Calculated properties

Bi1 Cu1 I1 P1 (space group R3m) by DFT (LDA) => unit cell volume (hexagonal axes, 12 atoms) 287.6 Å³
CuAlTe2 (copper aluminum telluride) (space group R3m) by r²SCAN+rVV10 => unit cell volume (hexagonal axes, 12 atoms) 314.4 Å³
Al2 Fe3 Si1 (space group P-3m1) by DFT (r2SCAN) => volume of the conventional unit cell (6 atoms) 67.14 Å³
Cd2 Te3 Zn1 (space group Cc) by DFT (r2SCAN) => volume of the unit cell 787.2 Å³, number of formula units Z 4, volume per atom 32.80 Å³
Al1 As6 Ga3 In2 (space group Cm) by DFT-PBEsol => unit-cell volume 586.8 Å³, number of atoms in the cell 24
Bi2 Cs3 K2 Rb1 (space group P3m1) by DFT-PBEsol => cell volume V 403.1 Å³, number of formula units Z 1
ZnGa2SnN4 (space group Pmm2) by GAM => cell volume (Z = 1) 106.6 Å³
Ag1 Au7 (space group Fm-3m) by r²SCAN+rVV10 => cell volume V (Z = 4) 549.7 Å³
Pb1 Pd1 Ru1 Zn1 (space group P4mm) by DFT-PBEsol => unit cell volume (4 atoms) 64.17 Å³
MgCoIr2B (space group P4/mmm) by DFT (r2SCAN) => cell volume V (5 atoms) 63.68 Å³, volume per atom 12.74 Å³
V3HfCN3 (space group P4mm) by GFN1-xTB (tight binding) => volume of the conventional unit cell 71.02 Å³, number of atoms in the cell 8, volume per atom 8.878 Å³
Mn1 Mo3 P4 (space group P-6m2) by DFT-PBEsol => unit cell volume 107.8 Å³, number of formula units Z 1